Formula; Space group; Case; Functional; Remark; Result
monoclinic Ag1 Br1 Se1 Te1; P2_1/c, monoclinic; -; r2SCAN+rVV10; -; formation energy -0.24 eV per atom
orthorhombic F6 K2 Np1; Immm, orthorhombic; -; r²SCAN; -; "effective density of valence states at 300 K 1.5e+21 per cm³; distance to the next valence band of its spin 0.04 eV; distance to the valence top of the other spin 2.89 eV"
BiIn3S4; Cc; -; r2SCAN and r2SCAN+rVV10; signs depend on the cell's orientation; "electrons' part of the Pockels coefficient (r33) -2.11 pm/V; electrons' part of the Pockels coefficient (r11) -2.67 pm/V; electrons' part of the Pockels coefficient (r21) 0.67 pm/V; electrons' part of the Pockels coefficient (r13) -1.23 pm/V; electrons' part of the Pockels coefficient (r62) 0.70 pm/V; electrons' part of the Pockels coefficient (r23) 0.45 pm/V"
tetragonal Cd1 Mg2 S4 Zn1; I-42m, tetragonal; -; GGA-PBEsol; -; "elastic constant C44 30.02 GPa; highest zone-centre vibration of the computed cell 346.5 cm⁻¹; Poisson's ratio (Hill average) 0.351; longitudinal speed of sound in a polycrystal 5.234 km/s; transverse speed of sound in a polycrystal 2.509 km/s; elastic Debye temperature 299.0 K"
monoclinic Bi1 Li1 Pb2 Te4; P2/m, monoclinic; -; r2SCAN+rVV10; -; distance to the next valence band 0.56 eV
hexagonal Ag1 Al3 La3 Sn2; P-62m, hexagonal; -; r²SCAN; -; "field gradient Vzz (La) 5.03 ×10²¹ V/m²; field gradient's asymmetry (La) 0.63; quadrupole coupling size (La) 25.0 MHz; highest NQR line (La) 5.14 MHz; field gradient Vzz (Ag) -4.26 ×10²¹ V/m²; field gradient's asymmetry (Ag) 0.00"
cubic Al1 Fe1 Mn1 W1; F-43m, cubic; +1% (001) biaxial strain; HSE06; -; volume 12.3 Å³ per atom
tetragonal C1 Ni1 Pd1 Sc2; P4/mmm, tetragonal; -; r²SCAN; -; "nearest neighbours (Ni–C) 1.80 Å; nearest neighbours (Sc–C) 2.28 Å; nearest neighbours (Sc–Pd) 2.90 Å"